Crystal	Functional	Remark	Result	expt.
I-42d CuInSe2(110) on I-42d CuAlTe2(110)	r2SCAN+rVV10 with HSE06 band edges	this method missed its lab check	barrier height for electrons going from CuAlTe₂ to CuInSe₂ -1.56 eV	-
film of F4̄3m CdS(100) on F4̄3m InP(100), coincidence cell 2	r2SCAN+rVV10 with dielectric-dependent hybrid r2SCAN band edges	this method missed its lab check	barrier height for electrons going from InP to CdS 0.24 eV	the interface of CdS with InP: conduction band offset = 0.56 eV (InP's edge is the higher)
F-43m AlAs(110) on I-42d CuInSe2(110)	r2SCAN+rVV10	this method missed its lab check	barrier height for electrons going from CuInSe₂ to AlAs 1.07 eV	-
film of I4̄2d CuInTe₂(110) on F4̄3m ZnTe(110)	r2SCAN+rVV10 with dielectric-dependent hybrid r2SCAN band edges	this method missed its lab check	barrier height for electrons going from ZnTe to CuInTe₂ -0.92 eV	-
film of F4̄3m AlAs(110) on I4̄2d CuInS₂(110)	HSE	this method missed its lab check	barrier height for electrons going from CuInS₂ to AlAs 1.01 eV	-
Fd-3m Si(100) on F-43m InAs(100)	r2SCAN+rVV10 with HSE06 band edges	-	barrier height for electrons going from InAs to Si 0.82 eV	-